[DFT-LDA] Fe₃Zn (Immm) (remark: doubtful: it includes the strain energy of another functional's geometry): energy relative to the Fm3̄m phase = -24.38 meV per atom